{"formula": "MgAg4Zn3", "sg": "P4/mmm", "xc": "DFT (r2SCAN)", "energy above hull [meV/atom]": 12, "cohesive energy [eV/atom]": 2.28, "states at Fermi level [per eV per atom]": 0.24, "unenhanced Sommerfeld coefficient [mJ/(mol K²)]": 4.56, "density [g/cm³]": 8.45}
{"formula": "In₂GePo", "sg": "I4̄2d", "xc": "r²SCAN+rVV10", "energy above hull [meV/atom]": 23, "cohesive energy [eV/atom]": 3.07, "states at Fermi level [per eV per atom]": 0.003, "unenhanced Sommerfeld coefficient [mJ/(mol K²)]": 0.024, "density [g/cm³]": 6.32, "formation energy with spin-orbit coupling [eV/atom]": -0.085}
{"formula": "CsAgPb2F8", "sg": "P2/m", "xc": "DFT (r2SCAN)", "energy above hull [meV/atom]": 99, "cohesive energy [eV/atom]": 3.55, "states at Fermi level [per eV per atom]": 0.16, "unenhanced Sommerfeld coefficient [mJ/(mol K²)]": 4.4, "density [g/cm³]": 5.43, "formation energy with spin-orbit coupling [eV/atom]": -2.139}
{"formula": "Fe₃Rh₄Zn", "sg": "R3̄m", "xc": "DFT (r2SCAN)", "energy above hull [meV/atom]": 0.0, "cohesive energy [eV/atom]": 4.99, "states at Fermi level [per eV per atom]": 0.31, "unenhanced Sommerfeld coefficient [mJ/(mol K²)]": 5.84, "density [g/cm³]": 9.99}
{"formula": "ordered Mg₀.₅Zn₂.₅Ga₄", "sg": "I4̄", "xc": "DFT (r2SCAN)", "energy above hull [meV/atom]": 67, "cohesive energy [eV/atom]": 2.24, "states at Fermi level [per eV per atom]": 0.15, "unenhanced Sommerfeld coefficient [mJ/(mol K²)]": 2.45, "density [g/cm³]": 6.16}
{"formula": "ScAg2Zn", "sg": "F-43m", "xc": "DFT (r2SCAN)", "energy above hull [meV/atom]": 85, "cohesive energy [eV/atom]": 3.01, "states at Fermi level [per eV per atom]": 0.65, "unenhanced Sommerfeld coefficient [mJ/(mol K²)]": 6.16, "density [g/cm³]": 7.77}
{"formula": "Cr2Pd8Cu", "sg": "C2/m", "xc": "DFT (r2SCAN)", "energy above hull [meV/atom]": 24, "cohesive energy [eV/atom]": 4.09, "states at Fermi level [per eV per atom]": 0.95, "unenhanced Sommerfeld coefficient [mJ/(mol K²)]": 24.6, "density [g/cm³]": 10.61}
{"formula": "ordered Ta₂.₅Nb₀.₅Sn", "sg": "P4̄m2", "xc": "DFT (r2SCAN)", "energy above hull [meV/atom]": 4, "cohesive energy [eV/atom]": 6.70, "states at Fermi level [per eV per atom]": 1.16, "unenhanced Sommerfeld coefficient [mJ/(mol K²)]": 10.92, "density [g/cm³]": 13.81, "formation energy with spin-orbit coupling [eV/atom]": -0.115}